Calculated properties

Pd<sub>2</sub>Sc<sub>3</sub>Zn<sub>9</sub> (Immm, No. 71) was studied in r2SCAN, where its energy above hull (E<sub>hull</sub>) equals 22 meV atom⁻¹, its cohesive energy (E<sub>coh</sub>) equals 2.83 eV/atom, its N(E<sub>F</sub>) equals 0.51 per eV per atom, its bare electronic specific heat coefficient γ equals 16.8 mJ/(mol K²) and its density equals 6.91 g/cm^3. half-Heusler BiHfIr (F-43m, No. 216) was studied in PET-OMAD-S (machine-learned potential), where its lowest optical-branch frequency at the BZ center (negative for an imaginary mode) equals 136.0 cm-1, its average linear CTE at room temperature equals 8.059 ppm/°C, its Grüneisen parameter at room temperature equals 1.785, its constant-pressure heat capacity at room temperature equals 73.53 J/(mol K) and its absolute entropy at 298.15 K equals 121.26 J/(mol K).